Computed values

Calculations on ZrV3O9 (Cc) with r2SCAN+U yield a K/μ of 1.46, a longitudinal acoustic velocity of 4.80 km/s, a S-wave velocity VS of 2.87 km/s, an average sound velocity of 3.18 km/s, a TD of 368 K and a κ_min of 0.89 W/(m K).
Calculations on rhodium-site nickel in RhSF (P3m1) (at the chemical potential limit most favorable to the defect) with r2SCAN+rVV10 with HSE06 band edges (remark: further charges may be stable) yield a defect formation enthalpy with the Fermi energy at midgap of 1.94 eV.
Calculations on a (100) slab of Ba4Sr4Ca5 (I4/m) (slab thickness = 7.4 Å) with AM05 yield an E_vac − EF of 0.6 eV.
Calculations on SnSi4C5 (Imm2) with DD-r2SCANH yield a theoretical minimum direct energy gap of 2.107 eV.
Calculations on YF3 (yttrium fluoride) (Cmcm) (at T = 600 K) with r²SCAN yield an ω at 50% κph accumulation of 95 cm-1 and an ω at 90% κph accumulation of 232 cm-1.
With r²SCAN, we obtain for Y2MgPd2 (P4/mbm) a reflectivity at 450 nm of 47 %, a reflectivity at 550 nm of 54 %, a reflectivity at 633 nm of 56 % and a reflectivity at 650 nm of 58 %.
With r²SCAN, we obtain for BaCaZnS3 (Cmcm) a Fröhlich polaron constant α of conduction electrons of 1.96, a binding energy of the electron polaron of 60 meV, a polaron effective mass m*p (electron) of 0.71 m0, a Frohlich coupling strength for holes of 2.73, a polaronic binding energy of a hole of 86 meV and a m_pol (holes) of 1.9 m0.
With r2SCAN+rVV10, we obtain for La2SnSe (I41/amd) a heat of formation of -1.6 eV per atom.
With r2SCAN+rVV10, we obtain for the 119Sn Mössbauer spectrum of SrSnS2 (P21/c) an isomeric shift of Sn referred to CaSnO3 or SnO2 of 3.07 mm/s, a nuclear quadrupole splitting of Sn of 1.32 mm/s, a tin electric field gradient (Vzz) of -15.8 ×10²¹ V/m² and an asymmetry parameter of the electric field gradient at Sn of 0.25.
Calculations on AgZnIn3 (P21/m) with r²SCAN yield a width of the energy range where the principal components of Re ε differ in sign of 0.00 eV and an interband ε2 averaged over 800–2500 nm of 74.
With r2SCAN+rVV10, we obtain for the 121Sb Mössbauer effect in SrSb2 (Pnma) a mean IS (vs. InSb) of -0.94 mm/s.
With r²SCAN, we obtain for YCu2 (P6/mmm) a position of the reflectivity dip of 480 nm and a dip reflectance of 40 %.
With r2SCAN+rVV10, we obtain for C20H18O (P-1) an electron effective mass for density of states calculations of 7.2 m0, an effective DOS Nc (T = 300 K) of 4.8e+20 cm^-3, a gap to the next-higher conduction band of 0.22 eV, a hole effective mass mp* of 7.5 m0, a hole density-of-states effective mass of 5.2 m0 and an effective density of states for holes at room temperature of 3e+20 cm^-3.
Calculations on NpSn2Cl8 (C2/m) with r2SCAN+rVV10 yield a heat of formation of -1.6 eV per atom.
With r²SCAN, we obtain for KLi2TlF6 (R3) a mh (∥ ab) of 14 m0 and a hole effective mass along c of 16 m0.
With r²SCAN, we obtain for MgAm2(BO3)2 (C2/m) an electron effective mass me* at 17° from a of 1.7 m0 and an electron mass transverse to that direction of 0.84 m0.
With r2SCAN, Reuss's bound at 300 K, we obtain for kotulskite (PdTe) (P63/mmc) a BR (300 K, r2SCAN) of 97.8 GPa.
With r2SCAN+rVV10, we obtain for Pt(111) on PdCoO2(01−12) (delafossite structure) a work of separation of 2.22 J/m2, an effective work of adhesion min(W_sep, 2γ_metal) of 2.22 J/m2, a wetting angle θ of 87 deg and a separation between the metal and substrate slabs of 1.89 angstrom.
Calculations on La3As2S (P-3m1) with r²SCAN yield an electronic density of states near the Fermi level (within about 0.2 eV) of 0.320 states/eV per atom, an unscreened plasma energy averaged over polarisation directions of 3.598 eV, a Drude plasma frequency for light polarized in the basal plane of 3.659 eV, a c-axis Drude plasma frequency of 3.472 eV, a ⟨ρλ⟩ (orientational average) of 25.69 10⁻¹⁶ Ω m² and a resistivity–mean free path product in the basal plane of 24.86 10⁻¹⁶ Ω m².
With r²SCAN, we obtain for o-phosphorus pentoxide (at T = 300 K) a size of cubic forces relative to harmonic forces in per cent for classical thermal motion of 13.
With r2SCAN+rVV10, we obtain for C6H6Br2Cl2CuN4 (P21/c) a copper electric field gradient (Vzz) of -12.7 ×10²¹ V/m², an asymmetry parameter of the electric field gradient at Cu of 0.12, a Cu quadrupolar coupling constant CQ (absolute value) of 67.4 MHz, a max. NQR freq. (Cu) of 33.8 MHz, a bromine electric field gradient (Vzz) of 79.8 ×10²¹ V/m² and an asymmetry parameter of the electric field gradient at Br of 0.04.
Calculations on electron transport in alpha-sodium monouranate with r2SCAN + SOC (remark: The electrons are so heavy that they may hop rather than move in bands, which the calculation assumes) yield a S (900 K, doping 1e+18 cm⁻³) of -836 μV K⁻¹, a S (900 K, doping 1e+19 cm⁻³) of -639 μV K⁻¹, a S (900 K, doping 1e+20 cm⁻³) of -440 μV K⁻¹ and a S (900 K, doping 1e+21 cm⁻³) of -238 μV K⁻¹.
With r2SCAN+rVV10, we obtain for RbCeSe2 (R-3m) a root mean square atomic displacement (Rb, ∥ c, 298 K) of 0.118 angstrom, a root-mean-square displacement of rubidium perpendicular to the c axis at 298 K of 0.137 angstrom, a root mean square atomic displacement (Ce, ∥ c, 298 K) of 0.105 angstrom, a root-mean-square displacement of cerium perpendicular to the c axis at 298 K of 0.085 angstrom, a root mean square atomic displacement (Se, ∥ c, 298 K) of 0.104 angstrom and a root-mean-square displacement of selenium perpendicular to the c axis at 298 K of 0.099 angstrom.
With r2SCAN + SOC, we obtain for Pb2O3 (lead sesquioxide) (Cmcm) (remark: The undoped crystal's own electrons and holes change the coefficient by 10 μV/K or more up to 10¹⁸ per cm³ at 900 K, and the second set's often at heavier doping and lower temperature too. Those values hang on the gap, and on giving electrons and holes the same relaxation time. r2SCAN usually makes a gap too narrow. HSE06 gives these bands a gap of 1.86 eV) a 900 K thermoelectric power (TEP) without doping of -449 μV K⁻¹.
With HSE06 + SOC, we obtain for electron transport in AgCuCdGeSe4 (I-4) a S (900 K, doping 1e+18 cm⁻³) of -343 μV K⁻¹, a S (900 K, doping 1e+19 cm⁻³) of -176 μV K⁻¹ and a S (900 K, doping 1e+20 cm⁻³) of -82 μV K⁻¹.
With r²SCAN, we obtain for Mg7SiN6 (Ibam) a C11 of 314 GPa, a C12 of 39.6 GPa, a C13 of 78.7 GPa, a C22 of 299 GPa, a C23 of 86.9 GPa and a C33 of 171 GPa.
With r²SCAN, we obtain for CsCr5S8 (C2/m) an E_above_hull of 0.0 meV/atom, an E_coh of 4.14 eV per atom and a ρ_calc of 3.99 g cm⁻³.
Calculations on YMg3Rh8 (R3m) with r²SCAN yield an imaginary part of the interband dielectric function at 3 eV of 11 and an imaginary part of the interband dielectric function at 5 eV of 6.8.
Calculations on a neutral P vacancy in RaCd2P2 (I4/mmm) (25-atom cell) with LC-ωPBE yield a theoretical largest energy gap near the Fermi level of 3.043 eV and a theoretical occupied-unoccupied gap of 0.000 eV.
With r2SCAN+U, we obtain for Cu3CrF8 (C2) a maximum integrated spin magnetization within an atomic sphere of 2.38 μB.
With r2SCAN+U+rVV10, we obtain for MnH2Cl2 (C2/m) a net magnetization of 1.0 μB/atom.
Calculations on Cu2GeTe2Se (Cmc21) with HSE yield a theoretical Eg (direct) of 0.59 eV, a theoretical band gap with SOC of 0.27 eV and a theoretical smallest same-k valence-to-conduction gap with SOC of 0.44 eV.